First-principles data

Within r2SCAN+rVV10, quasi-harmonic to first order, at constant pressure, with the electrons' part, if any, NaSbTe₂ [R-3m, no. 166] is found to have a constant-pressure heat capacity Cp at 300 K computed with the r2SCAN functional of 101.2 J/(mol K). Ti₃TeS₅ [P3m1, no. 156] was studied in r2SCAN+rVV10, where its distance to the convex hull equals 35 meV atom⁻¹, its E_coh per atom equals 5.03 eV per atom, its total density of states (TDOS) at EF equals 0.24 per eV per atom, its band-structure Sommerfeld coefficient γ_band equals 5.13 mJ/(mol K²), its volumetric mass density equals 3.87 g cm⁻³ and its formation energy E_f calculated with spin–orbit coupling (SOC) equals -1.398 eV per atom. strontium hafnium oxide (SrHfO3) [R-3, no. 148] was studied in r2SCAN, where its Cv (T = 50 K) equals 20.0 J/(mol K), its Cv (T = 100 K) equals 47.0 J/(mol K), its Cv (T = 200 K) equals 82.5 J/(mol K), its Cv (T = 298 K) equals 100.5 J/(mol K), its Cv (T = 600 K) equals 117.5 J/(mol K) and its Cv (T = 1000 K) equals 122.0 J/(mol K). Measurements on SrHfO3 (Pnma) find a heat capacity of 103.9 J/(mol K) (300 K). Within PBEsol+DMFT, vanadium(IV) telluride (VTe2) [P-3m1, no. 164] is found to have an electronic heat capacity coefficient of 21.915 mJ/(mol K²).